[r²SCAN] YNi12B6 [R-3m, no. 166]: electron–phonon coupling constant λ = 0.26, proportion of the total e-ph coupling strength λ carried by the three lowest-lying branches = 9 %, critical temperature for superconductivity = 0.00 K, T_c (anisotropic) = 0.00 K, electronic heat capacity coefficient renormalised by electron-phonon coupling = 26 mJ/(K² mol of formula units), electronic density of states N(E_F) for both spin directions = 0.45 per eV per atom
[PBEsol+D3(BJ)] RbIF2 [P6_3/mmc, no. 194]: calculated E_g = 1.73 eV
[r²SCAN + SOC] Sr5Ca3Si4 [Pm, no. 6], n-type conduction (remark: The undoped crystal's own electrons and holes change the coefficient by 10 μV/K or more up to 10¹⁹ per cm³ at 900 K, and the second set's often at heavier doping and lower temperature too. Those values hang on the gap, and on giving electrons and holes the same relaxation time. r2SCAN usually makes a gap too narrow. HSE06 gives these bands a gap of 0.84 eV): Seebeck coefficient S at T = 600 K and doping concentration 1e+18 cm⁻³ = -447 μV K⁻¹, Seebeck coefficient S at T = 600 K and doping concentration 1e+19 cm⁻³ = -260 μV K⁻¹, Seebeck coefficient S at T = 600 K and doping concentration 1e+20 cm⁻³ = -111 μV K⁻¹, Seebeck coefficient S at T = 600 K and doping concentration 1e+21 cm⁻³ = -68 μV K⁻¹
[r²SCAN with HSE06 band edges] GdSi on AlAs(001) (remark: this method failed a lab check: a barrier's change between two contacts on one III–V crystal; this method failed a lab check: a barrier's change between two nitrides or other such compounds on Si or Ge; 4f levels left out): Φ_Bn = 0.391 eV, Φ_Bp = 1.60 eV